Computed values

La8SnAs5 [I-4], 119Sn Mössbauer spectrum
functional: r2SCAN+rVV10
Sn isomer shift relative to CaSnO3 or SnO2: 1.91 mm/s
Mössbauer quadrupole splitting of tin: -0.02 mm/s
electric field gradient Vzz at Sn: 0.25 ×10²¹ V/m²
(Vxx − Vyy)/Vzz at the Sn site: 0.00

orthorhombic SnAg2Se3 [Imm2], 119Sn Mössbauer spectrum
functional: r2SCAN+rVV10
Sn isomer shift relative to CaSnO3 or SnO2: 1.82 mm/s
Mössbauer quadrupole splitting of tin: 1.06 mm/s
electric field gradient Vzz at Sn: -12.5 ×10²¹ V/m²
(Vxx − Vyy)/Vzz at the Sn site: 0.42

tetragonal SnInZn2Ir4 [P4/mmm], 119Sn Mössbauer spectrum
functional: DFT (r2SCAN)
Sn isomer shift relative to CaSnO3 or SnO2: 0.99 mm/s
Mössbauer quadrupole splitting of tin: -0.02 mm/s
electric field gradient Vzz at Sn: 0.26 ×10²¹ V/m²
(Vxx − Vyy)/Vzz at the Sn site: 0.00

hexagonal SnPt2Tb [P63/mmc], 119Sn Mössbauer spectrum
functional: DFT (r2SCAN)
Sn isomer shift relative to CaSnO3 or SnO2: 1.50 mm/s
Mössbauer quadrupole splitting of tin: -1.37 mm/s
electric field gradient Vzz at Sn: 16.6 ×10²¹ V/m²
(Vxx − Vyy)/Vzz at the Sn site: 0.00

cubic SnPtIrSc [F-43m], 119Sn Mössbauer spectrum
functional: DFT (r2SCAN)
Sn isomer shift relative to CaSnO3 or SnO2: 1.23 mm/s
Mössbauer quadrupole splitting of tin: 0.00 mm/s

tetragonal SnAl4Ag15 [P4/mmm], 119Sn Mössbauer spectrum
functional: DFT (r2SCAN)
Sn isomer shift relative to CaSnO3 or SnO2: 2.11 mm/s
Mössbauer quadrupole splitting of tin: -0.17 mm/s
electric field gradient Vzz at Sn: 2.06 ×10²¹ V/m²
(Vxx − Vyy)/Vzz at the Sn site: 0.00

monoclinic SnNbP2O8 [C2/m], 119Sn Mössbauer spectrum
functional: DFT (r2SCAN)
Sn isomer shift relative to CaSnO3 or SnO2: 4.61 mm/s
Mössbauer quadrupole splitting of tin: 0.70 mm/s
electric field gradient Vzz at Sn: 7.39 ×10²¹ V/m²
(Vxx − Vyy)/Vzz at the Sn site: 0.97

cubic SnNiCoZr [F-43m], 119Sn Mössbauer spectrum
functional: DFT (r2SCAN)
Sn isomer shift relative to CaSnO3 or SnO2: 1.23 mm/s
Mössbauer quadrupole splitting of tin: 0.13 mm/s
electric field gradient Vzz at Sn: -1.56 ×10²¹ V/m²
(Vxx − Vyy)/Vzz at the Sn site: 0.00

Cs2SnO2 [P212121], 119Sn Mössbauer spectrum
functional: r2SCAN+rVV10
Sn isomer shift relative to CaSnO3 or SnO2: 1.89 mm/s
Mössbauer quadrupole splitting of tin: 2.03 mm/s
electric field gradient Vzz at Sn: -24.1 ×10²¹ V/m²
(Vxx − Vyy)/Vzz at the Sn site: 0.35

orthorhombic SnRhCuS4 [Imma], 119Sn Mössbauer spectrum
functional: DFT (r2SCAN)
Sn isomer shift relative to CaSnO3 or SnO2: 1.45 mm/s
Mössbauer quadrupole splitting of tin: 0.42 mm/s
electric field gradient Vzz at Sn: -4.94 ×10²¹ V/m²
(Vxx − Vyy)/Vzz at the Sn site: 0.44